1. SmAgSe2 in P-42_1m, tetragonal: r²SCAN lattice thermal conductivity along the a axis at 300 K from the Boltzmann transport equation with r2SCAN 1.17 W/(m·K), BTE-calculated b-direction phonon thermal conductivity κph at 300 K in r2SCAN 1.17 W/(m·K), κL,c(300 K) from DFT (r2SCAN) + phonon BTE 1.24 W/(m·K), Λ50 at 300 K (phonon BTE, r2SCAN) 27.4 nm, κL (avg., isotopically pure, 300 K, r2SCAN-BTE) 1.20 W/(m·K), four-phonon contribution to the total scattering rate of heat-carrying phonons at 300 K (r2SCAN) 15.8 %